Computed values

## C3H4CuN3S in #14
r2SCAN+rVV10 results
unit-cell volume (48 atoms): 469.4 Å³
volume per atom: 9.780 Å³

## CuAu-I ordered InGaAs2 in P-4m2
PET-MAD-S 1.6 (machine-learned potential) results
unit-cell volume: 102.3 Å³
number of formula units Z: 1
volume per atom: 25.57 Å³

## Sc2ReSi2 in C2/m
r²SCAN results
unit-cell volume: 351.6 Å³
number of atoms in the cell: 20
volume per atom: 17.58 Å³

## AlNi12P3 in #123
GGA-PBEsol results
unit-cell volume (16 atoms): 166.4 Å³

## BaHo2CuO5 in Pnma
r2SCAN+rVV10 results
unit-cell volume: 478.4 Å³
number of atoms in the cell: 36

## Ti2V2O7 in #2
MACE-MPA-0 (machine-learned potential) results
unit-cell volume: 138.8 Å³
number of atoms in the cell: 11

## ReB2 in R-3m
r2SCAN+SOC results
unit-cell volume (hexagonal axes): 159.8 Å³
number of formula units Z: 6

## CuRh3Ca2 in #166
r2SCAN+rVV10 results
unit-cell volume (hexagonal axes): 306.5 Å³
number of atoms in the cell: 18
volume per atom: 17.03 Å³

## rock-salt zirconium mononitride
DFT-LDA results
unit-cell volume (8 atoms): 93.00 Å³

## Ba2Ni2O5 in R32
HSE results
unit-cell volume (hexagonal axes): 502.5 Å³
number of formula units Z: 3

## Be3HgSTe3 in #38
r²SCAN results
unit-cell volume: 373.6 Å³
number of atoms in the cell: 16
volume per atom: 23.35 Å³

## In2Mg2Se3Te2 in #164
r2SCAN+D3(BJ) results
unit-cell volume: 253.4 Å³
number of formula units Z: 1

## PtMg in #187
GGA-PBE results
unit-cell volume (2 atoms): 32.92 Å³

## zinc-blende InP in F-43m
SevenNet-0+D3(BJ) (machine-learned potential) results
unit-cell volume (8 atoms): 204.2 Å³
volume per atom: 25.53 Å³

## Al6NiIrCo4 in #99
SevenNet-l3i5 (machine-learned potential) results
unit-cell volume (12 atoms): 144.5 Å³

## PtRhO4 in #65
SevenNet-0 (machine-learned potential) results
unit-cell volume: 133.5 Å³
number of formula units Z: 2

## Lu4PN3 in Pm-3m
GGA-PBE results
remark: doubtful
unit-cell volume: 124.0 Å³
number of formula units Z: 1
volume per atom: 15.51 Å³

## WSSe in P-3m1
SevenNet-0+D3(BJ) (machine-learned potential) results
unit-cell volume: 113.0 Å³
number of atoms in the cell: 6

## germanium monophosphide (GeP) in #166
r2SCAN+D3(BJ) results
unit-cell volume (hexagonal axes, Z = 6): 259.3 Å³

## W2Co3Ag3 in Amm2
DFT-LDA results
unit-cell volume (16 atoms): 219.2 Å³
volume per atom: 13.70 Å³

## cobalt digermanide (CoGe2) in #12
PET-OMat-S (machine-learned potential) results
unit-cell volume (12 atoms): 177.0 Å³

## InY3N in #221
r²SCAN results
unit-cell volume: 111.3 Å³
number of atoms in the cell: 5
volume per atom: 22.26 Å³

## Hf2TeO6 in #14
r2SCAN+D4 results
unit-cell volume (Z = 4): 458.3 Å³

## PdNi2Ta in #139
r²SCAN results
unit-cell volume (8 atoms): 105.0 Å³

## BeCo2Ti in #225
GGA-PBEsol results
unit-cell volume: 168.0 Å³
number of formula units Z: 4

## GaCe3C in #221
r²SCAN results
unit-cell volume: 121.7 Å³
number of formula units Z: 1

## ZnAgSr2 in #38
MACE-MPA-0 (machine-learned potential) results
unit-cell volume: 256.2 Å³
number of atoms in the cell: 8

## NiCuCo2Mo4 in #25
SevenNet-0 (machine-learned potential) results
unit-cell volume (Z = 2): 211.5 Å³

## NpKH2F8 in #2
r2SCAN+rVV10 results
unit-cell volume (Z = 1): 167.0 Å³
volume per atom: 13.92 Å³

## K2SiCl6 in #225
r2SCAN+rVV10 results
unit-cell volume: 866.9 Å³
number of formula units Z: 4

## barium sulphite (BaSO3) in #11
MACE-MPA-0+D3(BJ) (machine-learned potential) results
unit-cell volume (10 atoms): 169.2 Å³

## AgMgBa in #187
SG4 results
unit-cell volume (3 atoms): 94.54 Å³